Within r²SCAN+rVV10, Ba2AgAuBi2 (P-6m2) is found to have a partial DOS of Ba 5d states at E_F per eV and Ba atom of 0.014, a partial DOS of Ag 4d states at E_F per eV and Ag atom of 0.006, a partial DOS of Au 5d states at E_F per eV and Au atom of 0.015, a partial DOS of Bi 6s states at E_F per eV and Bi atom of 0.003 and a partial DOS of Bi 6p states at E_F per eV and Bi atom of 0.052.

La3Ni2Al3 (Cmcm) was studied in r²SCAN, where its partial DOS of La 5d states at E_F per eV and La atom equals 1.03, its partial DOS of La 4f states at E_F per eV and La atom equals 0.11, its partial DOS of Ni 3d states at E_F per eV and Ni atom equals 0.46 and its partial DOS of Al 3p states at E_F per eV and Al atom equals 0.57.